| compound | space group | system | method | remark | result |
|---|---|---|---|---|---|
| NiFe2 | I4/mmm | (110)-oriented surface | r2SCAN meta-GGA | - | surface energy γ 2.16 J/m^2 |
| In4IrSc5 | P4/mmm | - | r2SCAN meta-GGA | doubtful | N(E) within ~0.2 eV of E_F 0.469 states/eV per atom |
| TaLaBa2O6 | R-3 | - | DSH | - | computed energy gap 6.37 eV |
| AlY4N3 | P63/mmc | (0001)-oriented surface, top layer Al, then Y and, on the other side, top layer Y, then N | r2SCAN meta-GGA | - | surface energy γ̄ (mean of top and bottom surfaces) 1.63 J/m^2; mean direction-averaged surface stress (tensile positive) 1.8 N/m |
| I-42d ZnSiAs2 (101)/I-42d CuGaSe2 (101) heterojunction, coincidence cell 2 | - | - | r2SCAN+rVV10 with HSE06 band edges | this method missed its lab check | valence band offset of the film with respect to the substrate 0.58 eV; conduction band offset of the film with respect to the substrate 0.91 eV |
| K2Mn7Fe4O22H2 | Cm | - | r2SCAN+U | - | shear modulus G 77 GPa; Young's modulus 197 GPa |
| AuCu4Pt3 | I4/mmm | - | r2SCAN meta-GGA | - | zz component of the Cu electric-field-gradient tensor in its principal axis system -0.66 ×10²¹ V/m²; EFG asymmetry (Cu) 0.77; magnitude of C_Q(Cu) 3.51 MHz; highest Cu NQR frequency 1.92 MHz |
| TiCa2O4 | Pnma | point defect Ti_Ca, Wyckoff position 4a (0, 0, 0) | r2SCAN with HSE06 band edges | further charges may be stable | charge-state transition level (2+/+) referenced to the VBM 3.02 eV; charge-state transition level (2+/+) under the CBM 2.81 eV; charge-state transition level (+/0) referenced to the VBM 4.53 eV; charge-state transition level (+/0) under the CBM 1.30 eV; charge-state transition level (0/-) referenced to the VBM 5.67 eV; charge-state transition level (0/-) under the CBM 0.17 eV |
| Ir3RuNb4 | Pmmm | - | r2SCAN meta-GGA | - | N(E_F) including spin-orbit coupling 0.85 per eV per atom; cohesive energy per atom with spin-orbit coupling (SOC) 6.81 eV/atom |
| Co3NiTlO8 | C2/m | - | HSE06 hybrid DFT | - | largest sphere-integrated Co moment magnitude 0.98 μB; largest sphere-integrated Ni moment magnitude 0.95 μB |
| In5Bi3S12 | C2/m | point defect S_In, Wyckoff position 2a (0, 0, 0) | r2SCAN with HSE06 band edges | - | charge-state transition level (+/0) referenced to the VBM 0.75 eV; charge-state transition level (+/0) under the CBM 1.34 eV; charge-state transition level (0/-) referenced to the VBM 0.79 eV; charge-state transition level (0/-) under the CBM 1.31 eV |
| CaSrNH | R3m | - | HSE06+BSE | - | binding energy of the lowest zero-momentum exciton 0.452 eV; excitation energy of the lowest-lying bright excitonic state 2.431 eV |
| Al2FeCa2Si3O13 | P21/m | - | r2SCAN+U | - | maximum local spin magnetic moment μ_spin within a sphere 3.96 μB |
| CaAs | P-62m | point defect Sn_As, Wyckoff site 4h, x = 1/3, y = 2/3, z = 0.22 | r2SCAN+rVV10 with HSE06 band edges | further charges may be stable | no. of unpaired electrons for defect charge +1 2; no. of unpaired electrons for defect charge 0 1 |
| Mg3P2 | P42/nmc | - | r2SCAN meta-GGA | - | average phonon frequency of the Mg atoms 238 cm⁻¹; average phonon frequency of the P atoms 254 cm⁻¹ |
| TcCoO4Cl | P-1 | - | r2SCAN+U+rVV10 | - | hole effective mass at 5° from the b axis 1.3 m0; effective mass of holes at an angle of 13° to [101] 12 m0 |
| Zn3AuZr | P21/m | - | r2SCAN meta-GGA | - | stiffness coefficient c46 0.0 GPa |
| WCuBa2O6 | I4/mmm | - | r2SCAN and HSE06 | - | highest polar longitudinal optical phonon frequency 745 cm⁻¹ |
| In3AgHf2 | P4/mmm | - | r2SCAN meta-GGA | - | wavelength of the reflectance dip 490 nm; reflectivity at the dip 51 % |
| MgCaBaAs2 | Cmc21 | - | HSE06 + SOC | - | undoped Seebeck coefficient α at 600 K (scattering rate ∝ DOS) -325 μV K⁻¹; undoped Seebeck coefficient α at 900 K (scattering rate ∝ DOS) -286 μV K⁻¹ |
| CdHgTeSe | R3m | holes | r2SCAN + SOC | The undoped crystal's own electrons and holes change the coefficient by 10 μV/K or more up to 10¹⁹ per cm³ at 300 K, up to 10¹⁹ at 600 K and up to 10²⁰ at 900 K, and the second set's often at heavier doping and lower temperature too. Those values, of which some even have their sign reversed, hang on the overlap, and on giving electrons and holes the same relaxation time. r2SCAN can close a real gap. HSE06 gives these bands a gap of 0.10 eV | thermoelectric power at 600 K and a carrier density of 1e+18 cm⁻³ -20 μV K⁻¹; thermoelectric power at 600 K and a carrier density of 1e+19 cm⁻³ 84 μV K⁻¹; thermoelectric power at 600 K and a carrier density of 1e+20 cm⁻³ 125 μV K⁻¹; thermoelectric power at 600 K and a carrier density of 1e+21 cm⁻³ 47 μV K⁻¹ |
| amorphous C82H18 at 2.378 g/cm³ | - | - | r2SCAN+rVV10 | a learned potential made the glass | pressure P 5.0 GPa |
| SnMnCdO4 | P4122 | temperature: 300 | Boltzmann equation in r2SCAN+U | - | mean relative phonon linewidth at 300 K (BTE, r2SCAN+U) 2.00 %; proportion of κ_lat due to intermode phonon tunnelling at 300 K (Boltzmann transport, r²SCAN+U) 6.00 % |
| Sr3Ti2O5F4 | I4/mmm | (100) surface, ending in Sr3Ti2O5F4 over Sr3Ti2O5F4, from the bulk band edges | r2SCAN meta-GGA | - | surface IP 5.34 eV |
| HfCu4S4 | I-42m | - | r2SCAN meta-GGA | - | shear modulus G 36.4 GPa; Young's modulus 94.7 GPa; Poisson's ratio 0.30; density 5.69 g cm⁻³; bulk modulus of elasticity 80.0 GPa; A^U 0.20 |
| Mo3W2Nb2 | C2/m | - | r2SCAN meta-GGA | - | stiffness coefficient c46 -0.9 GPa |
| MoY6O12 | R-3 | - | r2SCAN meta-GGA | - | frequency of the most intense Raman mode 761 cm⁻¹; percentage of the total Raman spectral area in the strongest line 47; scattering efficiency of the strongest Raman-active phonon 630 ×10⁻⁹ per cm per sr; total Raman scattering efficiency S 1300 ×10⁻⁹ per cm per sr; average electronic contribution to the dielectric constant 4.46 |
| molybdenum triiodide (MoI3) | Pmmn | neutral point defect Mo_i, 32-atom supercell | r2SCAN meta-GGA | - | total spin magnetic moment of the cell 0.000 μB; maximum spin magnetic moment on a single atom 2.291 μB |
| C18H18N6O12 | P-1 | - | r2SCAN+rVV10 | - | nearest-neighbour H–N distance 1.05 Å; nearest-neighbour C–H distance 1.08 Å; nearest-neighbour O–N distance 1.22 Å; nearest-neighbour C–O distance 1.26 Å; smallest carbon–carbon separation d_min 1.38 Å |
| IrNd6O12 | R-3 | - | r2SCAN meta-GGA | 4f levels left out | E_above_hull 0.0 meV per atom; density 7.19 g cm⁻³; total magnetic moment μ_tot excluding 4f electrons 0.00 μB per formula unit; ΔE_f with SOC -3.064 eV/atom |
| Al3InPt4Ca2 | P-4m2 | - | r2SCAN meta-GGA | - | volume 19.6 Å³ per atom |
| TaRhNiO6 | P42nm | - | r2SCAN+U and HSE06 | - | maximum TSM electromechanical coupling k² 1.7 %; max. e31,f (clamped film) 1.54 C/m2; maximum harvesting FOM (e_31,f)²/(ε_0ε_r) 6.4 GPa |